* Ta3N5 (Cmcm), H on N's site, site 8f at 0 0.05 0.12: DD-RSH-CAM (remark: further charges may be stable) ε(2+/+) − E$_{v}$ 2.34 eV, E$_{c}$ − ε(2+/+) 0.01 eV, ε(+/0) − E$_{v}$ 2.35 eV, E$_{c}$ − ε(+/0) 0.00 eV
* CaGa$_{9}$Mn$_{2}$ (P6/mmm): DFT (r2SCAN) ω$_{p}$ 2.85 eV, RMS Fermi velocity 3.97 ×10⁵ m/s, figure of merit ρ$_{0λ}$ 25.2 ×10⁻¹⁶ Ω m², lowest free-carrier plasma energy 2.29 eV, maximum plasma energy ħω_p 3.72 eV, product of bulk resistivity and mean free path (ρ$_{0λ}$) along the optimal axis 16.1 ×10⁻¹⁶ Ω m²
* KAlTe2 (I4/mcm), electrons: HSE06 + SOC maximum PF/τ at 300 K 7.4 ×10¹⁰ W/(m K² s), maximum PF/τ at 600 K 22 ×10¹⁰ W/(m K² s), maximum PF/τ at 900 K 35 ×10¹⁰ W/(m K² s)
* FeN$_{2}$Se$_{2}$ (C2/m): r2SCAN + SOC magnetic anisotropy energy density 0.36 MJ/m³, magnetic anisotropy ΔE 0.22 meV per magnetic atom, magnetocrystalline anisotropy field μ₀H_A 4.1 T, magnetic hardness parameter κ 3.08, spin-only magnetisation 0.22 T